First-principles data

| compound | symmetry | functional | result |
|---|---|---|---|
| Sc | Fm-3m | PBEsol | unit cell volume 94.34 Å³; number of atoms in the cell 4; volume per atom 23.58 Å³ |
| rock-salt SSr | #225 | r²SCAN | cell volume V (Z = 4) 221.3 Å³ |
| trigonal Hg$_2$SeTe | #156 | r²SCAN | unit-cell volume 130.6 Å³; number of formula units Z 1 |
| rhombohedral Mg$_2$Pb$_5$S$_4$Se$_3$ | #160 | r²SCAN | volume of the conventional unit cell (hexagonal axes, Z = 3) 1061 Å³ |